Compound  Space group  Case  Theory  d_max from Pt to its first coordination shell [Å]  Relative change in volume ΔV/V0 [%]
Pt₃NiLa₄Si₄  #5  under 0.5 GPa pressure  r2SCAN meta-GGA  2.482  -0.457